r2SCAN+rVV10 run on SbSc3Se2 (C2/c) finished: bulk modulus = 82 GPa